Calculated properties

DFT-r2SCAN run on Sr2Zn3Si (Fmmm) finished: C44 = 37.6 GPa, C55 = 28.7 GPa, C66 = 32.6 GPa